CoMoB in Pnma, orthorhombic
functional: r2SCAN
volume of the unit cell (Z = 4): 120.7 Å³

ordered Cd0.5Hg0.5PbS0.5Te1.5 in Pm, monoclinic
functional: r2SCAN
volume of the conventional unit cell (8 atoms): 296.8 Å³

Ru4Mn2BaO11 in P63mc, hexagonal
functional: r2SCAN
unit cell volume: 407.9 Å³
number of atoms in the cell: 36

IrFeSrSe6 in P312, trigonal
functional: OFR2
conventional cell volume (Z = 1): 206.3 Å³

Sn3Ti2S10 in P-3m1, trigonal
functional: vdW-DF3-opt1
conventional cell volume (15 atoms): 316.7 Å³

SnTi4AgC2 in P-6m2, hexagonal
functional: r2SCAN+rVV10
unit-cell volume (8 atoms): 115.0 Å³
volume per atom: 14.37 Å³

NaNi2AlO6 in P2/m
functional: r2SCAN+rVV10
volume of the conventional unit cell (20 atoms): 220.8 Å³

Hf11N12 in P-1, triclinic
functional: r2SCAN+rVV10
cell volume: 273.0 Å³
number of atoms in the cell: 23
volume per atom: 11.87 Å³

CoRuLaAs2 in I-4m2, tetragonal
functional: r2SCAN
cell volume V (Z = 2): 184.3 Å³

AgPt2S4 in P2/m, monoclinic
functional: MACE-MPA-0 (machine-learned potential)
unit cell volume (14 atoms): 277.6 Å³

ordered CaI0.25Br1.75 in Cm, monoclinic
functional: PET-OMAD-S (machine-learned potential)
cell volume: 787.1 Å³
number of atoms in the cell: 24

SnGe in R-3m, rhombohedral
functional: rev-vdW-DF2
unit cell volume (hexagonal axes): 367.9 Å³
number of formula units Z: 6

ThAsS in P4/nmm, tetragonal
functional: r2SCAN+rVV10
volume of the conventional unit cell: 133.9 Å³
number of atoms in the cell: 6

SbSO in I4/mmm, tetragonal
functional: r2SCAN
cell volume V: 209.7 Å³
number of atoms in the cell: 12
volume per atom: 17.47 Å³

InHg in R-3m, rhombohedral
functional: r2SCAN+rVV10
unit cell volume (hexagonal axes): 149.1 Å³
number of formula units Z: 3
volume per atom: 24.85 Å³

VHfSe4 in P4/mmm, tetragonal
functional: PBE
unit cell volume (Z = 1): 131.5 Å³
volume per atom: 21.92 Å³

Fe9Si12B3O40NH8 in P1, triclinic
functional: r2SCAN+U+rVV10
volume of the conventional unit cell (73 atoms): 1013 Å³

Ga5ZnFe2 in Pnnm, orthorhombic
functional: r2SCAN
unit cell volume (16 atoms): 251.0 Å³

MnNa2P in P4/nmm, tetragonal
functional: r2SCAN
cell volume V (Z = 4): 377.0 Å³

SnW3S7Se in P3m1, trigonal
functional: rev-vdW-DF2
conventional cell volume (12 atoms): 231.7 Å³

SnV2Zr2Ge in Imma, orthorhombic
functional: PET-MAD-S 1.6 (machine-learned potential)
unit cell volume: 442.0 Å³
number of formula units Z: 4

GaIn3SbAs3 in R3m, rhombohedral
functional: LDA
unit cell volume (hexagonal axes): 661.5 Å³
number of formula units Z: 3
volume per atom: 27.56 Å³

BeHg2STe2 in I-4m2, tetragonal
functional: r2SCAN
cell volume (Z = 2): 334.3 Å³
volume per atom: 27.86 Å³

ordered SrMgPdSn0.5Ge1.5 in C2, monoclinic
functional: r2SCAN
unit-cell volume (20 atoms): 438.0 Å³
volume per atom: 21.90 Å³

CuPt5 in P4/mmm, tetragonal
functional: vdW-DF-cx
cell volume V: 87.47 Å³
number of atoms in the cell: 6

Fe2Pt3 in Fdd2
functional: r2SCAN
unit cell volume (40 atoms): 578.4 Å³

hcp calcium
functional: OFR2
cell volume V: 82.96 Å³
number of atoms in the cell: 2
volume per atom: 41.48 Å³

cesium fluorosilicate in Fm-3m, cubic
functional: r2SCAN+rVV10
volume of the unit cell (36 atoms): 674.8 Å³

inverse spinel nickel aluminate in Imma, orthorhombic
functional: r2SCAN+U+rVV10
conventional cell volume: 258.7 Å³
number of atoms in the cell: 28

C10H22N2O4Zn in C2/c, monoclinic
functional: r2SCAN+rVV10
unit cell volume: 1262 Å³
number of atoms in the cell: 156

In23MoSe30S6 in Cm
functional: r2SCAN+rVV10
cell volume V (Z = 2): 3097 Å³

Ge4Se3Te in P21/m, monoclinic
functional: r2SCAN+rVV10
unit cell volume: 397.7 Å³
number of formula units Z: 2
volume per atom: 24.85 Å³